First-principles data

formula; symmetry; functional; result
Zr4Ta4AgAu3; I4mm; MACE-MPA-0 (machine-learned potential); conventional cell volume (24 atoms) 465.8 Å³
V4Fe3W; Im-3m; PET-OMat-S (machine-learned potential); "cell volume 203.2 Å³; number of formula units Z 2"